Calculated properties

Task: estimate the RPBE result for the hexagonal Cu13Be3Ge2(10-10) surface in P-6m2, No. 187.
Answer: adsorption energy of Cl by RPBE -0.77 eV, adsorption energy of OH by RPBE -0.32 eV and adsorption energy of Cl less that of OH by RPBE -0.45 eV